When Sc6TeO12 [R-3] is calculated with DFT (r2SCAN), the average vibrational frequency of the scandium atoms is 279 1/cm, the average vibrational frequency of the tellurium atoms is 265 1/cm and the average vibrational frequency of the oxygen atoms is 451 1/cm.

When BaBi6O4(PO4)4 [P-1] is calculated with DFT (r2SCAN), the average vibrational frequency of the barium atoms is 114 1/cm, the average vibrational frequency of the bismuth atoms is 100 1/cm, the average vibrational frequency of the phosphorus atoms is 627 1/cm and the average vibrational frequency of the oxygen atoms is 456 1/cm.

We ran DFT (r2SCAN) on potassium hexafluorotitanate(IV) (K2TiF6) [P-3m1] and found that its average vibrational frequency of the potassium atoms is 116 1/cm, its average vibrational frequency of the titanium atoms is 364 1/cm and its average vibrational frequency of the fluorine atoms is 279 1/cm.

When CaTi2O5 [Pmmn] is calculated with DFT (r2SCAN), the average vibrational frequency of the calcium atoms is 196 1/cm, the average vibrational frequency of the titanium atoms is 360 1/cm and the average vibrational frequency of the oxygen atoms is 436 1/cm.